{"formula": "LuNpPO", "sg": "Pmc2₁", "xc": "r2SCAN", "energy above hull [meV/atom]": 318, "cohesive energy [eV/atom]": 5.81, "states at Fermi level [per eV per atom]": 0.26, "unenhanced Sommerfeld coefficient [mJ/(mol K²)]": 2.40, "density [g/cm³]": 8.42, "formation energy with spin-orbit coupling [eV/atom]": -2.041}
{"formula": "Li₂MnCrSe₄", "sg": "P2/m", "xc": "r2SCAN", "energy above hull [meV/atom]": 18, "cohesive energy [eV/atom]": 3.55, "states at Fermi level [per eV per atom]": 0.25, "unenhanced Sommerfeld coefficient [mJ/(mol K²)]": 4.72, "density [g/cm³]": 4.83}
{"formula": "CaPdAl", "sg": "Imma", "xc": "r2SCAN", "energy above hull [meV/atom]": 36, "cohesive energy [eV/atom]": 3.98, "states at Fermi level [per eV per atom]": 0.40, "unenhanced Sommerfeld coefficient [mJ/(mol K²)]": 2.82, "density [g/cm³]": 4.97}
{"formula": "Li₄Ga", "sg": "R3̄m", "xc": "r2SCAN", "energy above hull [meV/atom]": 4, "cohesive energy [eV/atom]": 2.02, "states at Fermi level [per eV per atom]": 0.31, "unenhanced Sommerfeld coefficient [mJ/(mol K²)]": 3.65, "density [g/cm³]": 1.97}
{"formula": "La2RhGa10", "sg": "I4/mmm", "xc": "r2SCAN", "energy above hull [meV/atom]": 0.0, "cohesive energy [eV/atom]": 3.82, "states at Fermi level [per eV per atom]": 0.29, "unenhanced Sommerfeld coefficient [mJ/(mol K²)]": 8.8, "density [g/cm³]": 7.11}
{"formula": "FeCoIr4", "sg": "Cmc21", "xc": "r2SCAN", "energy above hull [meV/atom]": 76, "cohesive energy [eV/atom]": 6.32, "states at Fermi level [per eV per atom]": 0.85, "unenhanced Sommerfeld coefficient [mJ/(mol K²)]": 11.94, "density [g/cm³]": 18.23, "formation energy with spin-orbit coupling [eV/atom]": -0.017}
{"formula": "Hf₄MoZn₃", "sg": "P4/mmm", "xc": "r2SCAN", "energy above hull [meV/atom]": 11, "cohesive energy [eV/atom]": 4.66, "states at Fermi level [per eV per atom]": 0.50, "unenhanced Sommerfeld coefficient [mJ/(mol K²)]": 9.52, "density [g/cm³]": 11.63, "formation energy with spin-orbit coupling [eV/atom]": -0.225}
{"formula": "WRu₂", "sg": "C2/m", "xc": "r2SCAN", "energy above hull [meV/atom]": 62, "cohesive energy [eV/atom]": 6.84, "states at Fermi level [per eV per atom]": 0.69, "unenhanced Sommerfeld coefficient [mJ/(mol K²)]": 4.89, "density [g/cm³]": 14.9, "formation energy with spin-orbit coupling [eV/atom]": 0.021}
{"formula": "CaPd3Bi2", "sg": "C2/m", "xc": "r2SCAN", "energy above hull [meV/atom]": 19, "cohesive energy [eV/atom]": 3.68, "states at Fermi level [per eV per atom]": 0.41, "unenhanced Sommerfeld coefficient [mJ/(mol K²)]": 5.76, "density [g/cm³]": 9.81, "formation energy with spin-orbit coupling [eV/atom]": -0.477}
{"formula": "Pd₈SnAs₂", "sg": "C2/m", "xc": "r2SCAN", "energy above hull [meV/atom]": 40, "cohesive energy [eV/atom]": 4.20, "states at Fermi level [per eV per atom]": 0.42, "unenhanced Sommerfeld coefficient [mJ/(mol K²)]": 10.8, "density [g/cm³]": 10.49, "formation energy with spin-orbit coupling [eV/atom]": -0.395}
{"formula": "ZrSiP2", "sg": "Pm", "xc": "r2SCAN", "energy above hull [meV/atom]": 26, "cohesive energy [eV/atom]": 5.13, "states at Fermi level [per eV per atom]": 0.013, "unenhanced Sommerfeld coefficient [mJ/(mol K²)]": 0.12, "density [g/cm³]": 4.43}
{"formula": "La2CuAu", "sg": "Amm2", "xc": "r2SCAN", "energy above hull [meV/atom]": 19, "cohesive energy [eV/atom]": 4.31, "states at Fermi level [per eV per atom]": 0.63, "unenhanced Sommerfeld coefficient [mJ/(mol K²)]": 6.00, "density [g/cm³]": 8.41, "formation energy with spin-orbit coupling [eV/atom]": -0.535}
{"formula": "Y₄RuIr₂", "sg": "R3̄m", "xc": "r2SCAN", "energy above hull [meV/atom]": 19, "cohesive energy [eV/atom]": 5.98, "states at Fermi level [per eV per atom]": 0.46, "unenhanced Sommerfeld coefficient [mJ/(mol K²)]": 7.56, "density [g/cm³]": 8.95, "formation energy with spin-orbit coupling [eV/atom]": -0.679}
{"formula": "RbLiGe", "sg": "C2/m", "xc": "r2SCAN+rVV10", "energy above hull [meV/atom]": 51, "cohesive energy [eV/atom]": 2.42, "states at Fermi level [per eV per atom]": 0.11, "unenhanced Sommerfeld coefficient [mJ/(mol K²)]": 0.78, "density [g/cm³]": 2.59}
{"formula": "CuGa5", "sg": "I4/mcm", "xc": "r2SCAN", "energy above hull [meV/atom]": 75, "cohesive energy [eV/atom]": 2.99, "states at Fermi level [per eV per atom]": 0.27, "unenhanced Sommerfeld coefficient [mJ/(mol K²)]": 3.78, "density [g/cm³]": 6.87}
{"formula": "Pr₃Au₆Sn₅", "sg": "Pmmn", "xc": "r2SCAN", "remark": "4f levels left out", "energy above hull [meV/atom]": 0.0, "states at Fermi level [per eV per atom]": 0.35, "unenhanced Sommerfeld coefficient [mJ/(mol K²)]": 11.6, "density [g/cm³]": 11.19, "formation energy with spin-orbit coupling [eV/atom]": -0.657}